{"formula": "intermetallic HfZr₂Ru₃", "sg": "P4/mmm, tetragonal", "case": "-4.5% uniaxial strain along [001]", "xc": "PBEsol", "cell volume per atom [Å³/atom]": 16.4}